CdN2Si [Pna21], temperature: 900
functional: Boltzmann equation in r²SCAN
average lattice thermal conductivity at 900 K from the Boltzmann transport equation with r2SCAN: 7.06 W/(m·K)
smallest principal value of the lattice thermal conductivity tensor at 900 K from the Boltzmann transport equation with r²SCAN: 6.43 W/(m·K)
max-to-min anisotropy ratio of the phonon thermal conductivity at 900 K from r²SCAN BTE calculations: 1.17
r2SCAN BTE mode-averaged phonon linewidth normalized by frequency at 900 K: 2.85 %
fraction of the phonon thermal conductivity carried by interband tunneling at 900 K (r2SCAN BTE): 7.97 %